| compound | space group | theory | result |
|---|---|---|---|
| monoclinic potassium ytterbium tungstate | - | r²SCAN | unit-cell volume (48 atoms) 619.7 Å³ |
| Al4SeS3 | P3m1 | LDA | unit-cell volume 173.2 Å³; number of atoms in the cell 8 |